{"formula": "monoclinic Sr5N2Se2", "sg": "C2/m, #12", "xc": "r2SCAN+D4", "unit cell volume [Å³]": 471.8, "number of atoms in the cell": 18}
{"formula": "tetragonal Nb2CrB2 (niobium chromium boride)", "sg": "P4/mbm, #127", "xc": "r2SCAN", "cell volume (Z = 2) [Å³]": 114.2, "volume per atom [Å³]": 11.42}
{"formula": "monoclinic Sr3La4O9 (strontium lanthanum oxide)", "sg": "Cc, #9", "xc": "HSE06", "volume of the unit cell (64 atoms) [Å³]": 1041, "volume per atom [Å³]": 16.26}
{"formula": "tetragonal lanthanum oxytelluride (La2O2Te)", "sg": "I4/mmm, #139", "xc": "r2SCAN", "cell volume V (Z = 2) [Å³]": 224.4, "volume per atom [Å³]": 22.44}
{"formula": "tetragonal PtCoB2 (platinum cobalt boride)", "sg": "I-4m2, #119", "xc": "PBE", "cell volume [Å³]": 150.4, "number of atoms in the cell": 16, "volume per atom [Å³]": 9.402}
{"formula": "tetragonal Pb8S2TeSe5", "sg": "I4/mmm, #139", "xc": "GFN1-xTB (tight binding)", "conventional cell volume [Å³]": 827.1, "number of atoms in the cell": 32}
{"formula": "orthorhombic In2CdAg3Pd3Pt3", "sg": "Cmm2, #35", "xc": "r2SCAN", "unit-cell volume [Å³]": 399.8, "number of atoms in the cell": 24}
{"formula": "cubic VRuAs (vanadium ruthenium arsenide)", "sg": "F-43m, #216", "xc": "MS2", "unit-cell volume (Z = 4) [Å³]": 189.1}
{"formula": "trigonal WTaSe3Te", "sg": "P3m1, #156", "xc": "HSE06+D3(BJ)", "cell volume V (6 atoms) [Å³]": 124.5}
{"formula": "cubic BaMgGe (barium magnesium germanide)", "sg": "F-43m, #216", "xc": "r2SCAN", "unit-cell volume (Z = 4) [Å³]": 393.3}
{"formula": "α-cristobalite SiO2", "sg": "P41212", "xc": "non-SCC DFTB (tight binding)", "volume of the conventional unit cell (12 atoms) [Å³]": 162.3}
{"formula": "orthorhombic DyTl2In2 intermetallic", "sg": "Cmmm, #65", "xc": "r2SCAN", "unit cell volume (Z = 4) [Å³]": 521.2, "volume per atom [Å³]": 26.06}
{"formula": "tetragonal TiPbSe (titanium lead selenide)", "sg": "P4/nmm, #129", "xc": "PBEsol", "unit cell volume (Z = 2) [Å³]": 127.6}
{"formula": "Cu6ZnSi", "sg": "P-6m2", "xc": "r2SCAN", "unit cell volume [Å³]": 93.76, "number of atoms in the cell": 8}
{"formula": "cubic ScZrMn4 intermetallic", "sg": "F-43m, #216", "xc": "r2SCAN", "unit cell volume [Å³]": 394.3, "number of atoms in the cell": 24}
{"formula": "tetragonal ordered Mg0.5Hg0.5F2", "sg": "P4/mmm, #123", "xc": "LDA", "unit cell volume (6 atoms) [Å³]": 69.57}